Simulation summary

Compound & Symmetry & Method & Result \\
\hline
Al4Cu3O12Y & P-1 & r2SCAN & cell volume (20 atoms) 181.8 Å³ \\
RuVSi4 & P4/mmm & PBEsol & conventional cell volume 86.55 Å³; number of formula units Z 1; volume per atom 14.42 Å³ \\
AgGaMgRh & F-43m & LDA & unit-cell volume 233.4 Å³; number of formula units Z 4 \\
Al4PAs2Sb & P3m1 & PET-MAD-S 1.6 (machine-learned potential) & cell volume 190.9 Å³; number of formula units Z 1; volume per atom 23.86 Å³ \\
Ca2ClN & R-3m & vdW-DF2 & unit-cell volume (hexagonal axes) 241.0 Å³; number of atoms in the cell 12; volume per atom 20.08 Å³ \\
HfIr2NiGe2 & P-4m2 & MACE-MPA-0 (machine-learned potential) & unit cell volume 95.62 Å³; number of formula units Z 1 \\
BGa2InP4 & P3m1 & PBE & unit-cell volume 159.7 Å³; number of formula units Z 1 \\
C5H6N2O2 & Ibam & r2SCAN+rVV10 & unit cell volume (Z = 8) 1027 Å³ \\
CmPt & Cmcm & r2SCAN & cell volume V 184.9 Å³; number of atoms in the cell 8; volume per atom 23.11 Å³ \\
Si8TaTi2Zr & Pmm2 & rSCAN & volume of the unit cell (12 atoms) 179.4 Å³ \\
Fe2SnGe & P6/mmm & r2SCAN & volume of the conventional unit cell 400.3 Å³; number of formula units Z 6; volume per atom 16.68 Å³ \\
AsBiO4 & I41/a & PET-OMAD-S (machine-learned potential) & unit cell volume 306.0 Å³; number of atoms in the cell 24; volume per atom 12.75 Å³ \\
CsRbNa2ZrTiO6 & Amm2 & PBE0-1/3+SOC & unit-cell volume 391.8 Å³; number of formula units Z 2 \\
rutile-type IrO2 & - & MACE-MPA-0 (a learned potential that was trained on PBE), at its own relaxed structure and not DFT's & cell volume 66.66 Å³; number of atoms in the cell 6 \\
Bi3Br2IPb6 & C2/m & HSE06 & conventional cell volume 859.3 Å³; number of formula units Z 2; volume per atom 35.80 Å³ \\
BaAg5Al7 & Imm2 & r2SCAN & conventional cell volume (Z = 2) 485.9 Å³; volume per atom 18.69 Å³ \\
AuIn2Pd & Immm & r2SCAN & cell volume 149.3 Å³; number of formula units Z 2; volume per atom 18.66 Å³ \\
AsCl3Cu3 & Pm & r2SCAN & cell volume V (7 atoms) 148.7 Å³; volume per atom 21.24 Å³ \\
Al5Fe4Ir & P4/mmm & PBEsol & conventional cell volume (Z = 1) 119.0 Å³ \\
FMgS & C2/m & PBEsol & unit-cell volume (Z = 4) 201.8 Å³; volume per atom 16.82 Å³ \\
N2RuTiV2 & Imm2 & SevenNet-0 (machine-learned potential) & volume of the unit cell 130.4 Å³; number of formula units Z 2 \\
Cl7Cs2KPb2 & I4/mmm & r2SCAN+rVV10 & unit cell volume 873.8 Å³; number of atoms in the cell 24 \\
Mg2InTaO6 & R3 & r2SCAN & unit-cell volume (hexagonal axes) 336.0 Å³; number of formula units Z 3 \\
antiferrodistortive O3SrTi & - & PBE & volume of the conventional unit cell (20 atoms) 246.1 Å³; volume per atom 12.30 Å³ \\